Simulation summary

Compound  Symmetry  Functional  Result
NiPTe  Pmn2_1  r2SCAN  resistivity times mean free path along worst axis 14.4 ×10⁻¹⁶ Ω m²
ScPt2Zn2Ga2  R-3m  r2SCAN  resistivity times mean free path along worst axis 25.5 ×10⁻¹⁶ Ω m²
Zr2IrP  P2_1/m  r2SCAN  resistivity times mean free path along worst axis 24.1 ×10⁻¹⁶ Ω m²
Fe6Zn2Al  C2/m  r2SCAN  resistivity times mean free path along worst axis 13.6 ×10⁻¹⁶ Ω m²; spin polarisation of current 74 %